Q: What does vdW-DF3-opt2 give for Nb4CP2N in P-3m1?
A: The unit cell volume is 107.6 Å³ and the number of formula units Z is 1.

Task: estimate the hybrid DFT (HSE06) result for CaSe3 in Pc.
Answer: unit cell volume (8 atoms) 210.8 Å³

Q: What does DFT (PBE) give for InSi2VO8 in I-4m2?
A: The unit cell volume is 250.1 Å³ and the number of atoms in the cell is 24.

Task: estimate the DFT (r2SCAN) result for BaCO3 in C2/c.
Answer: unit cell volume (40 atoms) 637.2 Å³ and volume per atom 15.93 Å³

Task: estimate the DFT (PBEsol) result for K2Sc6Te9 in P-62m.
Answer: unit cell volume (Z = 1) 517.5 Å³

Task: estimate the DFT (r2SCAN) result for RhPtNiAl3 in P4mm.
Answer: unit cell volume 78.74 Å³ and number of atoms in the cell 6

Task: estimate the DFT-LDA result for Ti2S in P6_3/mmc.
Answer: unit cell volume (6 atoms) 90.70 Å³

Q: What does DFT (PBEsol) give for HfSi in F-43m?
A: The unit cell volume is 214.5 Å³ and the number of formula units Z is 4.

Q: What does PET-MAD-S 1.6 (machine-learned potential) give for Ba2SrPt3Sb3 in R32?
A: The unit cell volume (hexagonal axes) is 782.3 Å³ and the number of formula units Z is 3.

Task: estimate the DFT (r2SCAN) result for Ti2O2(SO4)(OH)2·2H2O in C2/c.
Answer: unit cell volume 828.4 Å³ and number of atoms in the cell 76

Q: What does PBE+U give for Cs4K2Co2O5 in C2/m?
A: The unit cell volume is 621.7 Å³, the number of formula units Z is 2 and the volume per atom is 23.91 Å³.

Q: What does DFT-LDA give for MgAu4S6 in R-3m?
A: The unit cell volume (hexagonal axes) is 798.5 Å³, the number of formula units Z is 3 and the volume per atom is 24.20 Å³.